First-principles data

Formula & Space group & Functional & Photon energy of the first bright exciton, with its try's spin-orbit shift [eV] \\
\hline
rock-salt SrTe & Fm-3m & derived from HSE06, and from the Bethe-Salpeter equation (on r²SCAN's bands, from G0W0's gap), with any spin-orbit correction & 3.65 \\